Formula	Space group	Theory	Plasma energy [eV]	Root-mean-square Fermi velocity [×10⁵ m/s]	ρλ [×10⁻¹⁶ Ω m²]	ωp,min [eV]	Maximum plasma frequency [eV]	ρλ product along the best axis [×10⁻¹⁶ Ω m²]
Ba3La2PuTe6	C2/m	r2SCAN+rVV10	2.80	4.80	32.9	2.67	2.87	31.2